AlGa3P2As2 (Amm2)
functional: PBE
cell volume V: 355.5 Å³
number of formula units Z: 2

Rb2PdCuCl6 (Fm-3m)
functional: SevenNet-l3i5 (machine-learned potential)
cell volume V: 980.4 Å³
number of formula units Z: 4

HgMnTe2 (R3m)
functional: PET-OMat-S (machine-learned potential)
remark: not the ground state
cell volume V (hexagonal axes): 410.4 Å³
number of formula units Z: 3

wurtzite LiBr (P63mc)
functional: PBEsol
cell volume V (4 atoms): 97.94 Å³

AlCu3 (C2)
functional: r2SCAN+rVV10
cell volume V (24 atoms): 287.8 Å³

MnSiN2 (Pna21)
functional: PBEsol
cell volume V: 166.4 Å³
number of atoms in the cell: 16
volume per atom: 10.40 Å³

AlGaIn2Se6 (R3)
functional: r2SCAN
cell volume V (hexagonal axes): 700.6 Å³
number of formula units Z: 3
volume per atom: 23.35 Å³

AlLaLi2O4 (I-42m)
functional: HSEsol
cell volume V: 174.5 Å³
number of atoms in the cell: 16
volume per atom: 10.91 Å³

Sn3PtS7Se (R3m)
functional: PBEsol
cell volume V (hexagonal axes): 828.4 Å³
number of atoms in the cell: 36

L12 NiFe3
functional: MEAM (force field)
cell volume V (4 atoms): 46.97 Å³

Cd2AgCu3I8 (C2)
functional: PBEsol
cell volume V (28 atoms): 920.0 Å³
volume per atom: 32.86 Å³

Y2La2Ge2O (I4/mmm)
functional: HSE06
cell volume V (14 atoms): 340.8 Å³
volume per atom: 24.34 Å³

TiH2 (P42/mnm)
functional: PET-OMAD-S (machine-learned potential)
remark: doubtful: it relaxed to a cell whose proportions differ from the given one's by over 8%
cell volume V: 46.30 Å³
number of formula units Z: 2

NiPdSi (P4/nmm)
functional: r2SCAN+rVV10
cell volume V (6 atoms): 74.73 Å³

Ru3Cr5 (P4/mmm)
functional: r2SCAN
cell volume V (Z = 1): 98.39 Å³

TaSe2 (Ama2)
functional: r2SCAN+D4
cell volume V (Z = 52): 3668 Å³